Computed values

LDA predicts that AgGa4AlSe8 (P-42m) has a lowest optical phonon at the zone centre (negative if imaginary) of 41.72 cm⁻¹.